Computed values

CsAgCo2Cl6 (C2/c); r2SCAN+U+rVV10; largest magnetic moment from the spin density integrated over an atomic sphere: 2.57 μ_B; E(best non-AM order) − E(best AM order): -0.3 meV per magnetic atom
Y2MgFe (P4/mmm, tetragonal); r²SCAN; magnetic moment per atom: 0.46 Bohr magnetons per atom
Y2W2O9 (P21/c, monoclinic); r²SCAN; E_hull: 14 meV atom⁻¹; cohesion energy: 6.84 eV/atom; ρ_calc: 7.27 g/cc; heat of formation with spin-orbit effects included: -3.001 eV/atom
PSe (C2/m, monoclinic); HSE06; computed E_g (direct): 2.24 eV; computed E_gap with SO coupling: 1.81 eV
Co5Cu3 (R-3m); PBEsol; density of states within about 0.2 eV of the Fermi energy: 1.092 states/eV per atom; spin polarization ratio near the Fermi energy: -72.80 %; max. atomic spin moment m_s: 1.590 μ_B; magnetocrystalline anisotropy K per atom (K > 0 for an easy axis): -0.074 meV atom⁻¹; magnetocrystalline anisotropy constant K (K > 0 for an easy axis): -1.111 MJ/m³; orbital magnetic moment μ_L of the most magnetic species: 0.070 μ_B
Mn2Fe4Ge2C (Fmmm, orthorhombic); r²SCAN; Mn 3d contribution to N(E_F) in states per eV per Mn atom: 0.48; Fe 3d contribution to N(E_F) in states per eV per Fe atom: 0.47; Ge 4s contribution to N(E_F) in states per eV per Ge atom: 0.016; Ge 4p contribution to N(E_F) in states per eV per Ge atom: 0.17; C 2p contribution to N(E_F) in states per eV per C atom: 0.12
Ag3NbTe4 (P-43m); r2SCAN+rVV10; shear modulus μ: 11 GPa; Young's modulus E: 29 GPa
Cd5(BO3)3F (Cm, monoclinic); r²SCAN (remark: signs depend on the cell's orientation); second-order non-linear optical coefficient d12: 2.20 pm/V; second-order non-linear optical coefficient d11: -1.78 pm/V; second-order non-linear optical coefficient d32: 1.65 pm/V; second-order non-linear optical coefficient d31: -1.26 pm/V; second-order non-linear optical coefficient d13: -0.88 pm/V; second-order non-linear optical coefficient d33: 0.07 pm/V
Mn2OsC6As6 (P-31m, trigonal); r²SCAN (remark: without LO-TO splitting); top zone-centre optical mode: 1149 cm^-1
C8H14N2O9Sr (C2/c); r2SCAN+rVV10; 11 component of the elastic stiffness tensor in Voigt notation: 72.4 GPa; 12 component of the elastic stiffness tensor in Voigt notation: 22.4 GPa; 13 component of the elastic stiffness tensor in Voigt notation: 19.4 GPa; 22 component of the elastic stiffness tensor in Voigt notation: 32.0 GPa; 23 component of the elastic stiffness tensor in Voigt notation: 21.3 GPa; 33 component of the elastic stiffness tensor in Voigt notation: 46.9 GPa
Y2RuAg2 (I4/mmm); r²SCAN; ΔH_f: -0.35 eV/atom
Sr2Ag4Sn3Bi (P-4m2); r²SCAN; maximum ρλ over the transport axes: 25.8 ×10⁻¹⁶ Ω m²
AgMg2InSe4 (I-42m, tetragonal), N replacing Se; r2SCAN+rVV10 with HSE06 band edges (remark: further charges may be stable); 0–0 transition energy for electron capture starting from charge state 0: 1.57 eV; relaxation energy for electron capture in charge state 0: 0.29 eV; mean energy of the phonons coupled to electron capture by a center of charge 0: 37 meV; lower bound on the HR factor for electron capture at charge 0: 7.9; configuration-coordinate crossing-point barrier for electron capture by the 0 charge state: 1.37 eV; luminescence peak if a centre of charge 0 captures an electron radiatively: 1.27 eV
Y2CTe (R-3m); r²SCAN; Y–C nearest-neighbor distance: 2.58 Å; Y–Te nearest-neighbor distance: 3.11 Å
Ti2Ni9Pd (P4/mmm); r²SCAN; ε″ (interband, 3 eV): 18; ε″ (interband, 5 eV): 7.0
La2Ti2O7 (P21, monoclinic); r²SCAN (remark: signs depend on the cell's orientation); r22 Pockels coefficient: -21.0 pm/V; r61 Pockels coefficient: -14.7 pm/V; r12 Pockels coefficient: -6.02 pm/V; r32 Pockels coefficient: -2.08 pm/V; r52 Pockels coefficient: -0.66 pm/V; r63 Pockels coefficient: -0.62 pm/V